{"formula": "SrAl2Ge2 (strontium aluminum germanide)", "sg": "#164", "case": "(10-10) face, outermost layer half a plane of Sr, subsurface AlGe", "xc": "r2SCAN meta-GGA", "half the trace of the surface stress tensor (tensile positive) [N/m]": 0.2}
{"formula": "SrLaO (strontium lanthanum oxide)", "sg": "#12", "case": "(001) face, outermost layer LaO, subsurface Sr, Sr, LaO and LaO", "xc": "r²SCAN+rVV10", "half the trace of the surface stress tensor (tensile positive) [N/m]": 0.0}
{"formula": "Pr-Ni-In compound PrNi2In", "sg": "#51", "case": "(100) face, outermost layer half a plane of Ni, subsurface PrNiIn", "xc": "r2SCAN meta-GGA", "half the trace of the surface stress tensor (tensile positive) [N/m]": 1.0}
{"formula": "Ba2WO5 (barium tungsten oxide)", "sg": "#62", "case": "(001) face, outermost layer Ba, subsurface O", "xc": "r2SCAN meta-GGA", "half the trace of the surface stress tensor (tensile positive) [N/m]": 0.5}
{"formula": "Y5Al3C4 (yttrium aluminum carbide)", "sg": "#127", "case": "(110) face, outermost layer half a plane of Al, subsurface Al", "xc": "r2SCAN meta-GGA", "half the trace of the surface stress tensor (tensile positive) [N/m]": 1.8}
{"formula": "Sr-Zn compound SrZn11", "sg": "#141", "case": "(210) face, outermost layer half a plane of Zn, subsurface Zn and 3 Zn", "xc": "r2SCAN meta-GGA", "half the trace of the surface stress tensor (tensile positive) [N/m]": 0.9}
{"formula": "Ca-Al-Bi compound Ca5Al2Bi6", "sg": "#55", "case": "(010) face, outermost layer half a plane of CaBi2, subsurface Ca", "xc": "r²SCAN+rVV10", "half the trace of the surface stress tensor (tensile positive) [N/m]": 0.7}
{"formula": "CaLaTi2O6", "sg": "Pmn21", "case": "(010) surface, ending in 2 O over Ca", "xc": "r2SCAN meta-GGA", "half the trace of the surface stress tensor (tensile positive) [N/m]": 0.4}
{"formula": "Ti5FeSb2 (titanium iron antimonide)", "sg": "#140", "case": "(101) face, outermost layer Ti, subsurface Sb", "xc": "r2SCAN meta-GGA", "half the trace of the surface stress tensor (tensile positive) [N/m]": 1.2}
{"formula": "half-Heusler TaRhSn", "case": "(110) face, outermost layer TaRhSn, subsurface TaRhSn", "xc": "r2SCAN meta-GGA", "half the trace of the surface stress tensor (tensile positive) [N/m]": 2.4}
{"formula": "Sr5Ge2P6", "sg": "#55", "case": "(100) face, outermost layer half a plane of Sr, subsurface P", "xc": "r²SCAN+rVV10", "half the trace of the surface stress tensor (tensile positive) [N/m]": 0.7}
{"formula": "G-phase MnAl12", "case": "(100) face, outermost layer 4 Al, subsurface MnAl4", "xc": "r2SCAN meta-GGA", "half the trace of the surface stress tensor (tensile positive) [N/m]": 0.8}